Within r2SCAN with the coupling to phonons, TlCu4S3 (P4/mmm) is found to have a Sommerfeld constant γ from r2SCAN of 10.95 mJ/(mol K²).
LaLuF₆ (P2₁/m) was studied in DFT (r2SCAN), where its net spin moment equals 0.00 μB per atom.